Calculated properties

VPd3 (space group Pm-3m)
functional: r2SCAN with spin–orbit coupling
orbital moment of V for a-axis magnetisation: -0.007 μB

Mg2Co2Al (space group Immm)
functional: r2SCAN with spin–orbit coupling
μ_orb of Co (spins ∥ c): 0.064 μB
μ_orb of Co (spins ∥ b): 0.047 μB

TiV2Co9 (space group P4/mmm)
functional: r2SCAN with spin–orbit coupling
μ_orb of Ti (spins ∥ c): -0.010 μB
μ_orb of V (spins ∥ c): -0.016 μB
orbital moment of V for a-axis magnetisation: -0.016 μB

Co3N (space group P6322)
functional: r2SCAN with spin–orbit coupling
μ_orb of Co (spins ∥ c): 0.040 μB
μ_orb of N (spins ∥ c): 0.003 μB
orbital magnetic moment of cobalt with spins along [1 −1 0]: 0.047 μB
orbital magnetic moment of nitrogen with spins along [1 −1 0]: 0.003 μB

Ti2VFe (space group P4/mmm)
functional: r2SCAN with spin–orbit coupling
μ_orb of V (spins ∥ c): -0.020 μB
orbital moment of V for a-axis magnetisation: -0.019 μB
orbital moment of Fe for a-axis magnetisation: 0.003 μB

Hf3NbFe8 (space group R3m)
functional: r2SCAN with spin–orbit coupling
orbital moment of Nb for a-axis magnetisation: -0.027 μB

Y2Fe3Rh (space group P63/mmc)
functional: r2SCAN with spin–orbit coupling
μ_orb of Y (spins ∥ c): -0.005 μB

VCr2Pt9 (space group P4/mmm)
functional: r2SCAN with spin–orbit coupling
μ_orb of Cr (spins ∥ c): 0.107 μB
orbital moment of Cr for a-axis magnetisation: 0.111 μB

V2CrIr9 (space group P4/mmm)
functional: r2SCAN with spin–orbit coupling
μ_orb of Cr (spins ∥ c): 0.062 μB
orbital moment of Cr for a-axis magnetisation: 0.042 μB

NiRhCu3 (space group Cc)
functional: r2SCAN with spin–orbit coupling
μ_orb of Ni (spins ∥ b): 0.039 μB

VFe14Ge (space group Cmmm)
functional: r2SCAN with spin–orbit coupling
μ_orb of V (spins ∥ c): -0.025 μB
orbital moment of V for a-axis magnetisation: -0.026 μB

Zr2WCo3 (space group R-3m)
functional: r2SCAN with spin–orbit coupling
μ_orb of Co (spins ∥ c): 0.078 μB
orbital moment of Co for a-axis magnetisation: 0.074 μB

AgMnSe2 (space group P-3m1)
functional: r2SCAN with spin–orbit coupling
μ_orb of Ag (spins ∥ [0.02 0.01 1]): 0.006 μB
μ_orb of Ag (spins ∥ b): 0.006 μB

KCrVCl6 (space group P-31c)
functional: r2SCAN with spin–orbit coupling
μ_orb of V (spins ∥ c): -0.025 μB
orbital magnetic moment of vanadium with spins along [1 −1 0]: -0.025 μB

Fe4CoNi (space group C2/m)
functional: r2SCAN with spin–orbit coupling
μ_orb of Co (spins ∥ c): 0.062 μB
μ_orb of Ni (spins ∥ c): 0.056 μB
orbital magnetic moment of nickel with spins along [201]: 0.056 μB

antiperovskite Mn3PtN (space group Pm-3m)
functional: r2SCAN with spin–orbit coupling
μ_orb of Pt (spins ∥ c): 0.042 μB
μ_orb of N (spins ∥ c): -0.003 μB
orbital moment of Pt for a-axis magnetisation: 0.019 μB
orbital moment of N for a-axis magnetisation: -0.001 μB

FeNiRh2 (space group I-4m2)
functional: r2SCAN with spin–orbit coupling
μ_orb of Ni (spins ∥ c): 0.045 μB

Sc2Co2Si (space group Immm)
functional: r2SCAN with spin–orbit coupling
μ_orb of Co (spins ∥ b): 0.048 μB

TiMnAu4 (space group P4/mmm)
functional: r2SCAN with spin–orbit coupling
orbital moment of Ti for a-axis magnetisation: -0.006 μB

Cr2Rh3Ir3 (space group Pmmm)
functional: r2SCAN with spin–orbit coupling
μ_orb of Cr (spins ∥ b): 0.035 μB
orbital moment of Cr for a-axis magnetisation: 0.020 μB

NbFe2Pd (space group P4/mmm)
functional: r2SCAN with spin–orbit coupling
μ_orb of Nb (spins ∥ c): -0.020 μB
μ_orb of Pd (spins ∥ c): 0.006 μB
orbital moment of Nb for a-axis magnetisation: -0.020 μB
orbital moment of Pd for a-axis magnetisation: 0.003 μB

Ca3MnN3 (space group P63/m)
functional: r2SCAN with spin–orbit coupling
μ_orb of Mn (spins ∥ c): -0.003 μB

ScTiNi14 (space group P4/mmm)
functional: r2SCAN with spin–orbit coupling
μ_orb of Sc (spins ∥ c): -0.001 μB
μ_orb of Ti (spins ∥ c): -0.005 μB
orbital moment of Sc for a-axis magnetisation: -0.003 μB
orbital moment of Ti for a-axis magnetisation: -0.006 μB

MnCoP2 (space group P21/m)
functional: r2SCAN with spin–orbit coupling
μ_orb of Co (spins ∥ b): 0.003 μB

WCrAl (space group P3m1)
functional: r2SCAN with spin–orbit coupling
orbital moment of Cr for a-axis magnetisation: -0.022 μB

Ce2Fe17H3 (space group R-3m)
functional: r2SCAN with spin–orbit coupling
μ_orb of Ce (spins ∥ c): -0.261 μB
orbital moment of Ce for a-axis magnetisation: -0.263 μB

Ni4Pd5 (space group Immm)
functional: r2SCAN with spin–orbit coupling
μ_orb of Ni (spins ∥ c): 0.071 μB
μ_orb of Ni (spins ∥ b): 0.067 μB

Fe2Ni8Cu (space group C2/m)
functional: r2SCAN with spin–orbit coupling
μ_orb of Cu (spins ∥ b): 0.005 μB

MnNi2Cu (space group P4/mmm)
functional: r2SCAN with spin–orbit coupling
μ_orb of Ni (spins ∥ c): 0.040 μB
μ_orb of Cu (spins ∥ c): 0.004 μB
orbital moment of Ni for a-axis magnetisation: 0.038 μB
orbital moment of Cu for a-axis magnetisation: 0.002 μB

Ta2Mn3Sn (space group P63/mmc)
functional: r2SCAN with spin–orbit coupling
μ_orb of Ta (spins ∥ c): -0.012 μB
μ_orb of Mn (spins ∥ c): -0.003 μB

VMoTe4 (space group P-6m2)
functional: r2SCAN with spin–orbit coupling
μ_orb of V (spins ∥ c): -0.012 μB
orbital moment of V for a-axis magnetisation: 0.018 μB

Fe4NiPt5 (space group P4/mmm)
functional: r2SCAN with spin–orbit coupling
μ_orb of Ni (spins ∥ c): 0.073 μB